## cubic TaMo₂ (No. 227)
GGA-PBEsol results
unit-cell volume (Z = 8): 399.0 Å³